Calculated properties

Crystal, Symmetry, Case, Method, Remark, Result, experiment
LaxY1−xScO3 (x = 0.625), No. 62, randomly substituted solid solution, HSE06, -, "conduction band edge near k = (0.05, 0.04, 0.25) relative to the VBM 6.03 eV; energy gap to the conduction band edge at the zone-boundary point k = (0.5, 0, 0.5) 6.39 eV", -
Y6WO12, No. 148, -, r2SCAN, -, calculated density 5.89 g/cm^3; ΔE vs. competing phases -9 meV/atom; atomization energy per atom 7.14 eV per atom, Y6WO12 (Fm-3m): density 6000 kg/m³
Sc3Fe2Si3, Cmcm, -, r2SCAN, -, Bader partial charge averaged over Sc sites 1.54 e; Bader partial charge averaged over Fe sites -0.59 e; Bader partial charge averaged over Si sites -1.14 e, -
Rb2NbF6, No. 164, -, r2SCAN, -, E_form -3.27 eV per atom, -
C2/m CoGe(001) grown on I4/mmm TiAl3(001), -, -, r²SCAN+rVV10, -, ideal work of separation (W_sep) 4.21 J m-2; smallest cross-interface atomic separation 2.32 Å; contact potential difference Φ(CoGe) − Φ(TiAl3) -0.225 eV, -
Rb2CeBr2Cl4, No. 139, -, r²SCAN+rVV10, -, E_above_hull 12 meV/atom; atomization energy per atom 3.79 eV per atom; calculated density 3.54 g/cm^3, -
ZnBeS2, No. 122, -, GW (G0W0 from r²SCAN), -, calculated direct gap E_g^dir 4.72 eV; QP renormalization factor Z_VBM 0.79; QP weight at the CBM 0.83; calculated E_gap with SO coupling 4.71 eV; calculated spin-orbit-corrected direct band-gap energy 4.71 eV, -
CaBe2P2, No. 164, T = 300 K, r2SCAN, -, lattice thermal conductivity κ_L in the a direction 26 W m-1 K-1; κ_ph ∥ b 26 W m-1 K-1; κ_lat (c axis) 17 W m-1 K-1, -
TlAgS(010) surface, No. 61, -, r2SCAN, -, surface energy σ 0.28 J m-2, -
Sc2MgCu2Au2Al, No. 115, -, r2SCAN, -, volume-normalized absorption cross section of a small nanosphere in water (400–700 nm) 25 μm²/μm³; volume-normalized absorption cross section of a small nanosphere in water (700–1350 nm) 5.1 μm²/μm³, -
LiTaF6, No. 148, "H at an interstitial site (H_i), growth conditions giving the lowest defect formation energy", r²SCAN with HSE06 band edges, -, formation energy ΔE_f with the Fermi level at the center of the bandgap 0.33 eV, -
HfTiNS, P-3m1, -, RPA@r²SCAN, -, E_form -1.65 eV per atom, -
Ca2La5Y, No. 139, -, r2SCAN, -, C11 24.8 GPa; C12 25.4 GPa; C13 19.4 GPa; C33 35.8 GPa; C44 18.8 GPa; C66 19.7 GPa, -
MnSnF6, No. 148, -, HSE06, -, calculated bandgap 4.07 eV, -
Sr2TiO3F2, No. 129, "O antisite on the F site (O_F), Wyckoff site 2c, atomic coordinates 0.25, 0.25, 0.56", r²SCAN with HSE06 band edges, further charges may be stable, ZPL (e⁻ capture at q = 0) 3.03 eV; relaxation energy for electron capture in charge state 0 1.06 eV; mean phonon energy ħω for electron capture at q = 0 49 meV; lower bound on the Huang–Rhys factor S for electron capture in charge state 0 21.6; classical CC-diagram barrier to nonradiative electron trapping by a defect of charge 0 0.91 eV; emission peak energy for radiative electron capture in charge state 0 1.97 eV, -
GaBN2, No. 160, -, optB88-vdW, -, polycrystalline transverse sound velocity 4.964 km s⁻¹; θ_D from the mean sound velocity 793.2 K, -
Rb2NpSi3O9, No. 176, -, r2SCAN, -, magnetization M 0.20 μB/atom, -
BeS, No. 44, -, r2SCAN, -, calculated density 2.20 g/cm^3; ΔE vs. competing phases 84 meV/atom; atomization energy per atom 4.51 eV per atom, "BeS (F-43m): cohesive energy 824 kJ/mol, or 4.27 eV per atom (heats of formation); BeS (cubic, F-43m): density 2.36 g/cm³ (298 K)"
CoNi3(0001) surface, No. 166, terminated by Ni over Co, r2SCAN, -, WF 4.77 eV, -
PbBiBS4, No. 4, -, r²SCAN+rVV10, -, minimum boron–sulfur bond distance d_min 1.80 Å; minimum bismuth–sulfur bond distance d_min 2.57 Å; minimum lead–sulfur bond distance d_min 2.79 Å, -
Zr2Cu4Zn5, No. 69, -, r2SCAN, -, spectral width of the indefinite-permittivity range 0.00 eV; ⟨ε_2^inter⟩ (800–2500 nm) 47, -
Li3AmBr6, No. 5, -, r²SCAN+rVV10, -, E_form -1.75 eV per atom, -
Ca2Ge3O8, No. 12, "Al-for-Ge substitution (Al_Ge), Wyck. 4h, x/a = 0, y/b = 0.26, z/c = 0.5", r²SCAN with HSE06 band edges, further charges may be stable, "PL FWHM (300 K, electron capture, initial charge 0) 0.71 eV", -
Na2Li(NH2)3, No. 84, "vanadium-for-Li substitution, at the chemical potentials of the host's decomposition phases", r²SCAN with HSE06 band edges, further charges may be stable, formation energy ΔE_f with the Fermi level at the center of the bandgap 1.17 eV, -
SrLaAg2Ga2, No. 164, +2.4% axial strain along [11-20] at fixed cross-section, vdW-DF-C09, doubtful: it relaxed to a cell whose proportions differ from the given one's by over 8%, electronic DOS in a window of about ±0.2 eV centered on the Fermi energy 0.793 states/eV per atom; elastic strain energy 4.500 meV/atom; tension-positive uniaxial stress 2.459 GPa, -
a-Zr21.8Al7.6Si2.8Hf2.4O65.4, -, -, r²SCAN+rVV10, a learned potential made the glass, amorphous limit of thermal conductivity (Cahill–Pohl) at room temperature 1.1 W m-1 K-1; high-T Cahill-Watson-Pohl minimum thermal conductivity 1.3 W m-1 K-1; longitudinal elastic wave speed 6.00 km s⁻¹; S-wave velocity 3.19 km s⁻¹, -
GaNb2Te4, P21/c, -, r²SCAN+rVV10, -, electronic density of states at the Fermi level N(E_F) 0.41 per eV per atom, -
BaCuGaGe2, I-4m2, -, r2SCAN, -, maximum ρλ over the transport axes 44.1 ×10⁻¹⁶ Ω m², -
TiTaCAs, No. 164, -, r2SCAN, -, plasma energy ħω_p 2.74 eV; rms electron group velocity at E_F 4.70 ×10⁵ m/s; bulk resistivity × electron mean free path 32.7 ×10⁻¹⁶ Ω m²; min. plasma freq. 2.71 eV; highest plasma frequency ω_p in any direction 2.78 eV; ρλ product along the best axis 32.3 ×10⁻¹⁶ Ω m², -
Cu2CdSiSe2S2, No. 5, "Sm-for-Cd substitution (Sm_Cd), growth conditions giving the lowest defect formation energy", r²SCAN with HSE06 band edges, -, formation energy ΔE_f with the Fermi level at the center of the bandgap 1.41 eV, -
Mg4ZnSe5, No. 160, -, PBEsol, -, wavenumber of the lowest-lying optical phonon at the Brillouin zone centre (negative if imaginary) 30.84 1/cm, -
Ba3Pt4In4, Immm, -, anisotropic Eliashberg theory in PBEsol, -, superconducting critical temperature T_c (anisotropic Migdal–Eliashberg) 0.0 K, -